Simulation summary

r2SCAN meta-GGA predicts that TaMo$_{3}$ in Immm has a reflectivity (450 nm) of 59 %, a reflectivity (550 nm) of 58 %, a reflectivity (633 nm) of 58 % and a reflectivity (650 nm) of 59 %. r2SCAN meta-GGA predicts that Y$_{6}$IrAg$_{5}$ in Cmmm has a reflectivity (450 nm) of 34 %, a reflectivity (550 nm) of 43 %, a reflectivity (633 nm) of 49 % and a reflectivity (650 nm) of 50 %. r2SCAN meta-GGA gives MgRu$_{2}$Ge$_{2}$ in P4/mbm a reflectivity (450 nm) of 39 %, a reflectivity (550 nm) of 48 %, a reflectivity (633 nm) of 47 % and a reflectivity (650 nm) of 47 %. r2SCAN meta-GGA predicts that ScZr$_{2}$TiO in P4/mmm has a reflectivity (450 nm) of 50 %, a reflectivity (550 nm) of 56 %, a reflectivity (633 nm) of 56 % and a reflectivity (650 nm) of 56 %. r2SCAN meta-GGA gives Mg$_{3}$Pt$_{12}$Ge in P4/mmm a reflectivity (450 nm) of 61 %, a reflectivity (550 nm) of 66 %, a reflectivity (633 nm) of 64 % and a reflectivity (650 nm) of 63 %. r2SCAN meta-GGA predicts that EuCoOSe in P6$_{3}$mc has a reflectivity (450 nm) of 17 %, a reflectivity (550 nm) of 15 %, a reflectivity (633 nm) of 14 % and a reflectivity (650 nm) of 15 %. r2SCAN meta-GGA predicts that Pd4Pt4Ag in I4/mmm has a reflectivity (450 nm) of 68 %, a reflectivity (550 nm) of 72 %, a reflectivity (633 nm) of 75 % and a reflectivity (650 nm) of 76 %. r2SCAN meta-GGA gives Sc$_{5}$Rh$_{6}$Cu in Immm a reflectivity (450 nm) of 39 %, a reflectivity (550 nm) of 48 %, a reflectivity (633 nm) of 54 % and a reflectivity (650 nm) of 56 %. r2SCAN meta-GGA predicts that Mg$_{2}$AgGe in P4/mmm has a reflectivity (450 nm) of 74 %, a reflectivity (550 nm) of 82 %, a reflectivity (633 nm) of 86 % and a reflectivity (650 nm) of 86 %. r²SCAN+rVV10 gives Y5Se5S2 in C2/m a reflectivity (450 nm) of 23 %, a reflectivity (550 nm) of 19 %, a reflectivity (633 nm) of 16 % and a reflectivity (650 nm) of 15 %. r2SCAN meta-GGA gives YPt$_{8}$Sb$_{2}$ in C2/m a reflectivity (450 nm) of 50 %, a reflectivity (550 nm) of 54 %, a reflectivity (633 nm) of 57 % and a reflectivity (650 nm) of 58 %. r2SCAN meta-GGA gives LaPt$_{2}$Zn$_{4}$ in P4$_{2}$/mnm a reflectivity (450 nm) of 50 %, a reflectivity (550 nm) of 53 %, a reflectivity (633 nm) of 62 % and a reflectivity (650 nm) of 62 %.